First-principles data

At the r²SCAN level, trigonal AgVTeO6 [P-31c] (remark: has imaginary modes) shows a most imaginary phonon frequency of -102 cm-1.

At the r²SCAN level, tetragonal Ba2LaCu2NbO8 [I4/mcm] (remark: has imaginary modes) shows a most imaginary phonon frequency of -82 cm-1 and a highest phonon frequency of 856 cm-1.

At the r²SCAN level, cubic perovskite lead titanate (remark: has imaginary modes) shows a most imaginary phonon frequency of -171 cm-1, a highest phonon frequency of 806 cm-1 and a highest longitudinal phonon frequency at gamma of 672 cm-1.

At the r²SCAN+U level, triclinic calcium chromium fluoride (Ca2CrF8) [P-1] (remark: has imaginary modes) shows a most imaginary phonon frequency of -32 cm-1, a highest phonon frequency of 759 cm-1 and a highest longitudinal phonon frequency at gamma of 759 cm-1.

According to r²SCAN, cubic Ti6Ir7Al16 intermetallic [Fm-3m] (remark: has imaginary modes) has a most imaginary phonon frequency of -90 cm-1 and a highest phonon frequency of 428 cm-1.

According to r²SCAN, orthorhombic gadolinium yttrium oxide (Gd3YO6) [Cmc2_1] (remark: has imaginary modes) has a most imaginary phonon frequency of -37 cm-1, a highest phonon frequency of 635 cm-1 and a highest longitudinal phonon frequency at gamma of 624 cm-1.

According to r²SCAN, orthorhombic strontium yttrium aluminum oxide (SrYAl3O7) [Cmm2] (remark: has imaginary modes) has a most imaginary phonon frequency of -35 cm-1, a highest phonon frequency of 976 cm-1 and a highest longitudinal phonon frequency at gamma of 976 cm-1.

At the r²SCAN level, monoclinic lithium bismuth oxide (Li5BiO5) [C2/m] (remark: has imaginary modes) shows a most imaginary phonon frequency of -106 cm-1, a highest phonon frequency of 751 cm-1 and a highest longitudinal phonon frequency at gamma of 751 cm-1.